Task: estimate the r2SCAN result for tetragonal HfRh₂Al₅ (space group I4/mmm).
Answer: conventional cell volume (16 atoms) 244.8 Å³

Q: What does r2SCAN give for MoB2O6 (space group P2/m)?
A: The volume of the conventional unit cell is 515.9 Å³, the number of formula units Z is 4 and the volume per atom is 14.33 Å³.

Task: estimate the PBEsol result for gallium(III) antimonide.
Answer: volume of the unit cell (8 atoms) 228.3 Å³

Task: estimate the PET-OMAD-S+D3(BJ) (machine-learned potential) result for orthorhombic ordered Ga₀.₇₅Al₀.₂₅N (space group Pmc2₁).
Answer: conventional cell volume 175.3 Å³ and number of atoms in the cell 16

Task: estimate the r2SCAN result for B2 YTl.
Answer: unit cell volume (2 atoms) 53.85 Å³

Task: estimate the PBEsol result for rhombohedral ordered PbS₀.₅Se₀.₅ (space group R3̄m).
Answer: unit cell volume (hexagonal axes, 12 atoms) 323.5 Å³

Task: estimate the r2SCAN result for Zr3Ir2PdAl3 (space group P-62m).
Answer: conventional cell volume (Z = 1) 156.8 Å³

Task: estimate the PBEsol result for cubic TaAgCo₄ (space group F4̄3m).
Answer: cell volume V (24 atoms) 291.2 Å³